SevenNet-0 (machine-learned potential) gives PdMgO₂ in Pmna a cell volume (8 atoms) of 100.2 Å³.

MACE-MPA-0+D3(BJ) (machine-learned potential) predicts that Zn₂CdMg₃S₆ in P3m1 has a cell volume (Z = 1) of 262.4 Å³.

PBEsol predicts that Ni₂ZnCa₂ in Immm has a cell volume of 184.3 Å³, a number of atoms in the cell of 10 and a volume per atom of 18.43 Å³.

HSE06 predicts that ZnWO4 in P2/c has a cell volume (Z = 2) of 133.2 Å³ and a volume per atom of 11.10 Å³.

LDA gives CoPtHf₄ in P4/mmm a cell volume (6 atoms) of 104.5 Å³.

PW91 gives t-zirconium dioxide a cell volume of 69.13 Å³ and a number of formula units Z of 2.

PBEsol gives GaMo in Cmcm a cell volume of 118.3 Å³, a number of formula units Z of 4 and a volume per atom of 14.79 Å³.

r2SCAN predicts that Y₃Si₂N₃O₄ in I4̄m2 has a cell volume (Z = 2) of 251.6 Å³.

r2SCAN+D3(BJ) gives Mg5C in R-3m a cell volume (hexagonal axes) of 351.1 Å³, a number of formula units Z of 3 and a volume per atom of 19.51 Å³.

r2SCAN predicts that In₅AsSb₄ in Cmmm has a cell volume of 560.1 Å³, a number of formula units Z of 2 and a volume per atom of 28.01 Å³.

PBEsol predicts that Cd7ZnS6Se2 in P3m1 has a cell volume (16 atoms) of 398.7 Å³.

vdW-DF2 predicts that W₂Ta₅ in R3̄m has a cell volume (hexagonal axes, 21 atoms) of 390.4 Å³.

r2SCAN predicts that AlYGe₂ in I4/mmm has a cell volume (Z = 4) of 323.5 Å³ and a volume per atom of 20.22 Å³.

LDA predicts that γ-gallium(II) selenide in R3m has a cell volume (hexagonal axes, 12 atoms) of 281.2 Å³.

r2SCAN gives Ca₂PI in R3̄m a cell volume (hexagonal axes) of 357.0 Å³, a number of formula units Z of 3 and a volume per atom of 29.75 Å³.

r2SCAN+U gives MnO₂ (manganese dioxide) in P3̄1m a cell volume (Z = 3) of 81.36 Å³ and a volume per atom of 9.040 Å³.